Ba<sub>3</sub>P<sub>2</sub>O<sub>8</sub> (R-3m, rhombohedral) was studied in r2SCAN+rVV10, where its unit cell volume (hexagonal axes) equals 564.7 Å³, its number of formula units Z equals 3 and its volume per atom equals 14.48 Å³. Within optPBE-vdW, Ba2LuPO6 (Fm-3m) is found to have a unit cell volume (40 atoms) of 519.0 Å³. Within SCAN+rVV10, cubic GeTe (Fm-3m, cubic) is found to have a unit cell volume of 206.2 Å³ and a number of formula units Z of 4. Cu (Fm-3m) was studied in PET-MAD-S 1.6 (machine-learned potential), where its unit cell volume (4 atoms) equals 45.85 Å³ and its volume per atom equals 11.46 Å³. ScSiTe (P4/nmm, tetragonal) was studied in r2SCAN+D4, where its unit cell volume (6 atoms) equals 127.0 Å³. TlLa<sub>3</sub>C (Pm-3m, cubic) was studied in SCAN, where its unit cell volume (5 atoms) equals 142.3 Å³ and its volume per atom equals 28.47 Å³. Sc3IrRuTl (I4/mmm) was studied in LDA, where its unit cell volume equals 423.9 Å³ and its number of atoms in the cell equals 24. PdCo<sub>2</sub>RuSi<sub>8</sub> (P4/mmm, tetragonal) was studied in PBE, where its unit cell volume equals 170.2 Å³ and its number of atoms in the cell equals 12. Within PET-OMat-S+D3(BJ) (machine-learned potential), Al<sub>2</sub>PSb (P-4m2, tetragonal) is found to have a unit cell volume of 97.37 Å³ and a number of formula units Z of 1. Within HSE06, defect pyrochlore TaKO<sub>3</sub> is found to have a unit cell volume (Z = 16) of 1182 Å³. AgZn2AlSe3S (Cm) was studied in PET-MAD-S 1.6 (machine-learned potential), where its unit cell volume equals 364.5 Å³ and its number of atoms in the cell equals 16. Within r2SCAN+rVV10, Ga<sub>6</sub>Sr<sub>5</sub>O<sub>14</sub> (P2<sub>1</sub>/c, monoclinic) is found to have a unit cell volume of 718.0 Å³ and a number of formula units Z of 2. Nb<sub>6</sub>TaTi (Amm2, orthorhombic) was studied in r2SCAN, where its unit cell volume (16 atoms) equals 286.6 Å³. GaNb<sub>2</sub>C MAX phase was studied in PET-OMat-S (machine-learned potential), where its unit cell volume (8 atoms) equals 118.2 Å³. Within r2SCAN+rVV10, PtCa<sub>2</sub>Sr (Cmcm, orthorhombic) is found to have a unit cell volume of 517.6 Å³ and a number of atoms in the cell of 16. L10 PtV was studied in PET-OMat-S (machine-learned potential), where its unit cell volume (Z = 1) equals 28.52 Å³ and its volume per atom equals 14.26 Å³. Within PBEsol, PbCdS<sub>2</sub> (C2/m, monoclinic) is found to have a unit cell volume of 543.8 Å³ and a number of formula units Z of 6. Within r2SCAN+D4, BiLi<sub>3</sub>SeI<sub>4</sub> (P-3m1, trigonal) is found to have a unit cell volume of 591.5 Å³ and a number of atoms in the cell of 18. anti-Th3P4-type Yb<sub>4</sub>As<sub>3</sub> was studied in r2SCAN, where its unit cell volume (Z = 4) equals 671.2 Å³. Within r2SCAN, KC<sub>3</sub>O<sub>5</sub>N<sub>4</sub>H (P2<sub>1</sub>/c, monoclinic) is found to have a unit cell volume of 680.4 Å³ and a number of formula units Z of 4. Within r2SCAN, V<sub>3</sub>HfP<sub>2</sub> (I4mm, tetragonal) is found to have a unit cell volume (12 atoms) of 167.4 Å³. KGe<sub>5</sub>As<sub>5</sub>P<sub>2</sub> (P2<sub>1</sub>/c, monoclinic) was studied in r2SCAN+rVV10, where its unit cell volume (52 atoms) equals 1359 Å³. Within LDA, Zr3Pt (P63/mmc) is found to have a unit cell volume (8 atoms) of 152.9 Å³ and a volume per atom of 19.12 Å³. Within LDA, Rh<sub>2</sub>ZrSc (P4/mmm, tetragonal) is found to have a unit cell volume (4 atoms) of 65.14 Å³. Within r2SCAN, ZrSr<sub>4</sub>O<sub>6</sub> (R-3c, rhombohedral) is found to have a unit cell volume (hexagonal axes, 66 atoms) of 1040 Å³. Within r2SCAN, MgSi<sub>5</sub> (P3, trigonal) is found to have a unit cell volume of 1476 Å³ and a number of atoms in the cell of 72. Ga<sub>6</sub>InAs<sub>5</sub>P<sub>2</sub> (Imm2, orthorhombic) was studied in PET-MAD-S 1.6 (machine-learned potential), where its unit cell volume (Z = 2) equals 638.8 Å³. TiWO<sub>4</sub> (Cmmm, orthorhombic) was studied in PBEsol, where its unit cell volume (12 atoms) equals 128.6 Å³. Within PBEsol, SrCdO2 (P4/mmm, #123) is found to have a unit cell volume of 59.79 Å³ and a number of formula units Z of 1. Within PBEsol+D3(BJ), CaSnSe2 (P4/mmm) is found to have a unit cell volume (4 atoms) of 101.5 Å³. antifluorite Rb<sub>2</sub>Te (Fm-3m, cubic) was studied in PBEsol, where its unit cell volume equals 599.6 Å³ and its number of atoms in the cell equals 12. VNb<sub>3</sub>O<sub>10</sub> (Pm, monoclinic) was studied in SCAN+rVV10, where its unit cell volume equals 167.9 Å³, its number of formula units Z equals 1 and its volume per atom equals 11.99 Å³.